Crystal & Space group & Method & Result \\
\hline
monoclinic CaBi2RhO6 & No. 14 & r²SCAN & 6s orbital population per Bi atom (occupied states) 1.7; EF-referenced center of mass of the occupied Bi 6s partial DOS -9.30 eV; 6p orbital population per Bi atom (occupied states) 1.4; EF-referenced center of mass of the occupied Bi 6p partial DOS -4.34 eV; 4d orbital population per Rh atom (occupied states) 7.0; EF-referenced center of mass of the occupied Rh 4d partial DOS -3.21 eV \\
trigonal TbAlTeO6 & No. 149 & r²SCAN & 5p orbital population per Te atom (occupied states) 1.3; DOS-weighted average of E − E_VBM over occupied Te 5p states -4.96 eV; 2p orbital population per O atom (occupied states) 5.0; DOS-weighted average of E − E_VBM over occupied O 2p states -2.08 eV \\
orthorhombic Na3USe4 & No. 65 & r²SCAN+rVV10 & 6d orbital population per U atom (occupied states) 2.6; 5f orbital population per U atom (occupied states) 2.8; DOS-weighted average of E − E_VBM over occupied U 5f states -0.64 eV; 4p orbital population per Se atom (occupied states) 4.7; DOS-weighted average of E − E_VBM over occupied Se 4p states -1.49 eV \\
FrBe4As3 & P4/mmm & r²SCAN & 4s orbital population per As atom (occupied states) 1.3; DOS-weighted average of E − E_VBM over occupied As 4s states -10.83 eV; 4p orbital population per As atom (occupied states) 3.8; DOS-weighted average of E − E_VBM over occupied As 4p states -3.03 eV \\